* Ge$_{2}$Ru$_{4}$Th (211) surface (P4$_{2}$/mnm, #136): r2SCAN (remark: on (211), next to Ru and Th) N$_{2}$ dissociation barrier starting from the gas-phase molecule at the r2SCAN level 0.10 eV, dissociation barrier of adsorbed N$_{2}$ (r2SCAN) 1.22 eV, r2SCAN TS energy for N$_{2}$ dissociation relative to the gas-phase molecule and clean surface 0.10 eV, r2SCAN dissociative adsorption energy of N$_{2}$ (adjacent fragments) -0.71 eV